## Zr2CS (zirconium carbosulfide) in #160
r²SCAN results
states at the Fermi level per eV per atom of its element (Zr 4d): 0.13
states at the Fermi level per eV per atom of its element (C 2p): 0.015
states at the Fermi level per eV per atom of its element (S 3p): 0.014